[r²SCAN] hexagonal Fe₇C₃(101̄0) surface, Fe termination above 2 Fe: work function = 4.07 eV
[r²SCAN] hexagonal tungsten carbide(0001) surface in P6̄m2, a half-occupied layer of C termination above W: work function = 5.97 eV [experimental value: WC (P-6m2): work function 3.7 eV]
[r²SCAN] orthorhombic SrNi₂Si₂(0 0 1) surface in Cmcm, Si termination above 2 Ni: work function = 4.83 eV
[LDA] AlGeTe3, sheet: work function = 5.22 eV
[r²SCAN] tetragonal ScZn₁₂(1 0 0) surface in I4/mmm, ScZn₄ termination above Zn: work function = 4.54 eV
[r²SCAN] orthorhombic SmCoSi₂(0 1 0) surface in Cmcm, Si termination above Sm: work function = 4.57 eV
[r²SCAN] tetragonal Fe₄Co₃(1 0 0) surface in I4/mmm, film thickness 4.2 Å: work function = 3.84 eV
[rev-vdW-DF2] monoclinic VSn₂S₄Se₂ in C2/m, 2D slab, 1-layer slab: work function = 6.02 eV
[r²SCAN] rhombohedral Mn₃CrSe₆(0001) surface in R3̄: work function = 5.86 eV
[r²SCAN] monoclinic Pt₆B(0 0 1) surface in C2/c, 3 Pt termination above B: work function = 5.69 eV
[r²SCAN] hexagonal Mn₃Fe₂Si₃(0001) surface in P6₃/mcm, 2 Fe termination above Mn₃Si₃: work function = 4.01 eV
[r2SCAN+rVV10] monoclinic IrBi₂(0 0 1) surface in P2₁/c, Bi termination above Bi and Ir: work function = 4.37 eV